Calculated properties

| compound | symmetry | case | method | remark | result |
|---|---|---|---|---|---|
| Sr2MgBiSb | Cmc2_1 | bismuth vacancy defect | r²SCAN+rVV10 with HSE06 band edges | - | emission width at 300 K (hole capture at charge 0) 0.26 eV |
| Li4Ca(BO3)2 | Pnnm | lithium on the calcium site | r²SCAN with HSE06 band edges | further charges may be stable | emission width at 300 K (electron capture at charge 0) 0.90 eV |
| MgCd4S5 | R3m | magnesium vacancy defect | r²SCAN+rVV10 with HSE06 band edges | further charges may be stable | emission width at 300 K (electron capture at charge -1) 0.43 eV |
| Y2SiO5 | P21/c | Al on Si's site | r²SCAN with HSE06 band edges | further charges may be stable | emission width at 300 K (electron capture at charge 0) 0.72 eV |
| Bi3(TeO6)(BO3) | P6_3 | substitutional cobalt on the tellurium site | r²SCAN with HSE06 band edges | further charges may be stable | emission width at 300 K (hole capture at charge -3) 0.48 eV |
| BaIn2O4 | P21/c | K on Ba's site, site 4e at 0.08 0.24 0.44 | DD-RSH-CAM | - | emission width at 300 K (electron capture at charge 0) 0.69 eV |
| CaSc2S4 | Pnma | native sulfur interstitial | r²SCAN with HSE06 band edges | further charges may be stable | emission width at 300 K (hole capture at charge -2) 0.57 eV |
| RbCu2VS4 | Ama2 | sulfur vacancy defect, Wyckoff 4b, (x, y, z) = (0.25, 0.3, 0.51) | r²SCAN with HSE06 band edges | further charges may be stable | emission width at 300 K (hole capture at charge 0) 0.35 eV |
| BaCu2GeS4 | P3_121 | barium on the copper site | r²SCAN with HSE06 band edges | further charges may be stable | emission width at 300 K (hole capture at charge -1) 0.38 eV |
| RuPS | P2_1/c | substitutional bromine on the sulfur site | r²SCAN with HSE06 band edges | - | emission width at 300 K (hole capture at charge 0) 0.26 eV |
| AlVO4 | C2/m | substitutional magnesium on the aluminum site | r²SCAN with HSE06 band edges | - | emission width at 300 K (electron capture at charge 0) 0.62 eV |
| TmAcWO6 | P312 | substitutional zirconium on the actinium site | r²SCAN with HSE06 band edges | further charges may be stable | emission width at 300 K (hole capture at charge 0) 0.71 eV |
| cristobalite-type BPO4 | - | oxygen vacancy defect | r²SCAN with HSE06 band edges | further charges may be stable | emission width at 300 K (electron capture at charge +1) 1.15 eV |
| Li4TaNb3O12 | R3 | substitutional tungsten on the tantalum site | HSE06 | further charges may be stable | emission width at 300 K (hole capture at charge 0) 0.70 eV |
| Sc2CF2 | P-3m1 | native scandium interstitial | r²SCAN+rVV10 with HSE06 band edges | further charges may be stable | emission width at 300 K (hole capture at charge +2) 0.41 eV |
| Sr2Ca(BO3)2 | R-3m | Be on B's site | r²SCAN with HSE06 band edges | further charges may be stable; The perfect crystal gains by a distortion that a defect or a carrier set off in another calculation, so it is probably unstable at 0 K, and these numbers are for the undistorted form | emission width at 300 K (electron capture at charge 0) 0.81 eV |
| tetragonal perovskite BaTiO3 | - | substitutional tungsten on the titanium site | r²SCAN with HSE06 band edges | further charges may be stable; By its imaginary polar vibration the perfect crystal would distort at 0 K, and these numbers are for the undistorted form | emission width at 300 K (hole capture at charge +1) 0.50 eV |
| BaTi4O9 | Pmmn | F on O's site, site 4e at 0.25 0.6 0.94 | HSE06 | further charges may be stable | emission width at 300 K (hole capture at charge 0) 0.74 eV |
| Sr6ScAl(BO3)6 | R-3 | substitutional magnesium on the scandium site | r²SCAN with HSE06 band edges | further charges may be stable | emission width at 300 K (electron capture at charge 0) 0.81 eV |
| chalcopyrite BeSiN2 | - | silicon on the nitrogen site | r²SCAN with HSE06 band edges | - | emission width at 300 K (hole capture at charge -1) 0.60 eV |
| Sc11Nb3O24 | P1 | native scandium interstitial | r²SCAN with HSE06 band edges | - | emission width at 300 K (hole capture at charge +2) 0.67 eV |
| anatase (TiO2) | - | substitutional iron on the titanium site | HSE06 | - | emission width at 300 K (electron capture at charge 0) 0.74 eV |
| SrCaNF | R3m | fluorine vacancy defect | r²SCAN with HSE06 band edges | - | emission width at 300 K (electron capture at charge +1) 0.42 eV |
| YP5O14 | C2/c | Y vacancy, site 4e at 0 0.47 0.25 | r²SCAN with HSE06 band edges | - | emission width at 300 K (electron capture at charge -2) 0.92 eV |
| monoclinic Ba2MgSi2O7 | - | substitutional aluminum on the magnesium site | r²SCAN with HSE06 band edges | - | emission width at 300 K (hole capture at charge 0) 0.58 eV |
| YSbSe3 | P2_1/m | substitutional tin on the antimony site | r²SCAN+rVV10 with HSE06 band edges | - | emission width at 300 K (electron capture at charge 0) 0.29 eV |
| Hf3ZrO8 | P1 | substitutional iron on the hafnium site, position 1a, x/a = 0.53, y/b = 0.5, z/c = 0.94 | r²SCAN with HSE06 band edges | - | emission width at 300 K (hole capture at charge -2) 0.59 eV |
| Mg2HgCdSe4 | I-42m | substitutional lithium on the mercury site | r²SCAN+rVV10 with HSE06 band edges | further charges may be stable | emission width at 300 K (electron capture at charge 0) 0.44 eV |
| chalcopyrite CuAlS2 | I-42d | Mg on Cu's site | r²SCAN with HSE06 band edges | - | emission width at 300 K (hole capture at charge -1) 0.46 eV |
| beta-Lu2Si2O7 | - | substitutional nitrogen on the oxygen site, Wyckoff site 2c, atomic coordinates 0, 0, 0.5 | r²SCAN with HSE06 band edges | - | emission width at 300 K (electron capture at charge 0) 0.80 eV |
| Mg2P2Se6 | R-3 | F on Se's site | r²SCAN+rVV10 with HSE06 band edges | - | emission width at 300 K (electron capture at charge 0) 0.45 eV |
| ZnInGaO4 | R3m | substitutional calcium on the indium site | DD-RSH-CAM | further charges may be stable | emission width at 300 K (electron capture at charge 0) 0.68 eV |